Calculated properties

formula; space group; case; method; result
CrZr2HfC4; P1; Cm order; PBEsol+DMFT; electronic heat capacity coefficient γ 44.456 mJ/(mol K²)
CuRhTa; Imm2; -; DFT-r2SCAN; "energy above hull 21 meV/atom; cohesive energy 6.10 eV/atom; states at Fermi level 0.58 per eV per atom; unenhanced Sommerfeld coefficient 4.08 mJ/(mol K²); density 13.41 g/cm³; formation energy with spin-orbit coupling -0.340 eV/atom"